Computed values

Task: estimate the r2SCAN with HSE06 band edges result for a Hgᵢ center in Mg₃HgO₄ in Cmmm, no. 65 (atomic chemical potentials pinned by the products of host decomposition) (remark: further charges may be stable).
Answer: formation energy with the Fermi level at midgap 5.81 eV